We ran r²SCAN on MgHfN2 (R-3m) and found that its ΔHf is -1.67 eV/atom.